Q: What does r2SCAN meta-GGA give for Ga2Ir2Fe2TiZr (space group P-4m2, tetragonal)?
A: The cell volume V is 112.2 Å³, the number of atoms in the cell is 8 and the volume per atom is 14.02 Å³.

Task: estimate the HSE06 hybrid DFT result for Rb2NaInBr4 (space group P2/m).
Answer: cell volume V (8 atoms) 298.9 Å³ and volume per atom 37.37 Å³

Task: estimate the r²SCAN+U result for KFe(SeO3)2 (space group R-3).
Answer: cell volume V (hexagonal axes, Z = 3) 462.6 Å³ and volume per atom 15.42 Å³

Q: What does MACE-MPA-0 (machine-learned potential) give for AgRuSrP (space group P4/nmm, tetragonal)?
A: The cell volume V (Z = 2) is 179.0 Å³ and the volume per atom is 22.38 Å³.

Q: What does r²SCAN+SOC give for Li2CaThTe4 (space group P2/m)?
A: The cell volume V (Z = 1) is 244.1 Å³.

Task: estimate the r2SCAN meta-GGA result for Nb3FeS6 (space group P6322, hexagonal).
Answer: cell volume V 357.2 Å³, number of formula units Z 2 and volume per atom 17.86 Å³

Q: What does HSE06 hybrid DFT give for PbCsGeO3F (space group P-6m2, hexagonal)?
A: The cell volume V is 150.9 Å³ and the number of formula units Z is 1.

Task: estimate the DFT (PBEsol) result for PdRh (space group P4/mmm, tetragonal).
Answer: cell volume V (Z = 1) 28.04 Å³ and volume per atom 14.02 Å³